DFT results

We ran PBEsol+DMFT on BaRh₂Si [R-3m, #166] and found that its Sommerfeld coefficient γ is 4.580 mJ/(mol K²).

We ran PBEsol+DMFT on Mo₄Al [I4/m, #87] and found that its Sommerfeld coefficient γ is 7.735 mJ/(mol K²).

We ran PBEsol+DMFT on VWSb₄ [Cm, #8] and found that its Sommerfeld coefficient γ is 10.920 mJ/(mol K²).

We ran PBEsol+DMFT on Bi₂RuScO₆ [P4/mmm, #123] (using the Bi₂RuFeO₆ cell parameters) and found that its Sommerfeld coefficient γ is 23.31 mJ/(mol K²).

We ran PBEsol+DMFT on Mn₃Co [P-6m2, #187] and found that its Sommerfeld coefficient γ is 15.884 mJ/(mol K²).

When Nb₆TeS [Pm-3, #200] is calculated with PBEsol+DMFT, the Sommerfeld coefficient γ is 14.400 mJ/(mol K²).

When Zr₃NbAl₂C₂ [P3m1, #156] ((0001) in-plane biaxial strain of -1%) is calculated with PBEsol+DMFT, the Sommerfeld coefficient γ is 5.896 mJ/(mol K²).

When NiPd4In [Cmmm] (at 3 GPa) is calculated with PBEsol+DMFT, the Sommerfeld coefficient γ is 27.222 mJ/(mol K²).

We ran PBEsol+DMFT on Fe2Hf3Si4 [C2/m] and found that its Sommerfeld coefficient γ is 11.673 mJ/(mol K²).

We ran PBEsol+DMFT on Mg₂MnN₃ [P-1, #2] ([001] axis strained by -3%, remaining dimensions unchanged) and found that its Sommerfeld coefficient γ is 15.066 mJ/(mol K²).

We ran PBEsol+DMFT on the Ni₅As₂ (0 1 0) surface [Ibam, #72] (11.2 Å thick film) and found that its Sommerfeld coefficient γ is 15.855 mJ/(mol K²).

We ran PBEsol+DMFT on CoSn₄ [P4/nbm, #125] and found that its Sommerfeld coefficient γ is 5.970 mJ/(mol K²).

When SrCaNi₈Sn₄ [I422, #97] ((110) in-plane biaxial strain of +0.8%) is calculated with PBEsol+DMFT, the Sommerfeld coefficient γ is 26.63 mJ/(mol K²).

We ran PBEsol+DMFT on Ag₅RhCo₆Al₄ [Fmm2, #42] and found that its Sommerfeld coefficient γ is 289.0 mJ/(mol K²).

When the Ru (0001) surface [R-3m, #166] (4.3 Å thick film) is calculated with PBEsol+DMFT, the Sommerfeld coefficient γ is 3.130 mJ/(mol K²).

When W₄TiC₅ [P-6m2, #187] is calculated with PBEsol+DMFT, the Sommerfeld coefficient γ is 12.13 mJ/(mol K²).